Computed values

[r2SCAN] orthorhombic Sc3Ir2Si4 [Pnma]: energy above hull = 2 meV/atom, cohesive energy = 6.03 eV/atom, states at Fermi level = 0.38 per eV per atom, unenhanced Sommerfeld coefficient = 8.01 mJ/(mol K²), density = 7.14 g/cm³, formation energy with spin-orbit coupling = -1.025 eV/atom
[a learned potential, harmonic, at constant volume, without any electrons' part, on a structure that the potential relaxed and DFT didn't] Ag15CuNbP15N32 [I-4], element: Cu: harmonic heat capacity at 298 K by a learned potential = 1050 J/(mol K)
[r²SCAN+rVV10] SrAs2 [Pnma]: energy above hull = 26 meV/atom, cohesive energy = 3.60 eV/atom, states at Fermi level = 0.11 per eV per atom, unenhanced Sommerfeld coefficient = 0.78 mJ/(mol K²), density = 5.14 g/cm³
[r2SCAN] ZnCr2Se2S2 [F-43m]: isochoric heat capacity (50 K) = 32.2 J/(mol K), isochoric heat capacity (100 K) = 88.2 J/(mol K), isochoric heat capacity (200 K) = 142.1 J/(mol K), isochoric heat capacity (298 K) = 158.2 J/(mol K), isochoric heat capacity (600 K) = 170.1 J/(mol K), isochoric heat capacity (1000 K) = 172.9 J/(mol K)
[PBEsol+DMFT] trigonal NbTaSnSe6 [P3m1]: electronic heat capacity coefficient γ = 13.617 mJ/(mol K²)
[r2SCAN] ZrCaBP metallic glass (atomic ratio Zr:Ca:B:P = 69:19:7:5) (remark: a learned potential made the glass; the alloy has partly unmixed): vibrational entropy at 300 K = 4.45 k_B per atom, zero-point energy = 29.1 meV/atom
[PBEsol] orthorhombic Ti4CN3 [Cmmm]: lowest optical phonon at the zone centre (negative if imaginary) = 187.6 cm⁻¹, mean linear thermal expansion coefficient at 300 K = 6.293 10⁻⁶/K, mean Grüneisen parameter at 300 K = 1.752, heat capacity at constant pressure at 300 K = 144.96 J/(mol K), entropy at 298.15 K = 109.04 J/(mol K)
[PBEsol+DMFT] hexagonal IrRuGe [P-62m]: electronic heat capacity coefficient γ = 10.407 mJ/(mol K²)